compound	symmetry	case	functional	result
SrMnFeP2	I-4m2	-	r2SCAN	convex hull distance ΔE_hull 53 meV per atom; atomisation energy per atom 4.13 eV/atom; electronic density of states at the Fermi level N(EF) 0.29 per eV per atom; γ_bare 3.45 mJ/(mol K²); ρ 4.66 g/cm³
cubic Rb₃Ca₄F₁₂	Im3̄, no. 204	-	r2SCAN	convex hull distance ΔE_hull 76 meV per atom; atomisation energy per atom 4.66 eV/atom; electronic density of states at the Fermi level N(EF) 0.78 per eV per atom; γ_bare 34.8 mJ/(mol K²); ρ 3.02 g/cm³
La8MgAl2	Immm	-	r2SCAN	convex hull distance ΔE_hull 66 meV per atom; atomisation energy per atom 3.81 eV/atom; electronic density of states at the Fermi level N(EF) 1.27 per eV per atom; γ_bare 32.9 mJ/(mol K²); ρ 5.57 g/cm³
V3S3SeTe2	Cm	on the lattice of Mo3S3SeTe2	PBEsol+DMFT	γel 43.551 mJ/(mol K²)